formula	symmetry	method	magnetic moment [μB/formula unit]
La1 Mo1 O6 Sb1	No. 113	r2SCAN	0.00
cobalt pentlandite (Co9S8)	-	r2SCAN	0.00
Lu1 Ni1	No. 62	r2SCAN+rVV10	0.00
Al1 F36 Y11	No. 1	r2SCAN	0.00
Cu1 Ni1	No. 129	PBE	0.37
C1 Sb2 Ti6	No. 139	r2SCAN	0.00
FePO4	Pbca	r2SCAN+U	0.00
Al2 N3 Sc1	No. 186	r2SCAN	0.00
CuCd2GaTe4	I-42m	r2SCAN	0.00
LiMgPd2Al2	Pmc21	r2SCAN	0.00
ZrSnTe	P4/nmm	r2SCAN	0.00
B1 Gd1 Rh2 Si1	No. 107	r2SCAN	0.00
Cr3 Cs2 F12 Li1	No. 166	r2SCAN	9.0
Ca1 F6 Sn1	No. 148	r2SCAN+U	0.00
Cu3 La1	No. 62	r2SCAN	0.00
Ca1 O6 Pb1 Ru2	No. 121	LDA	0.46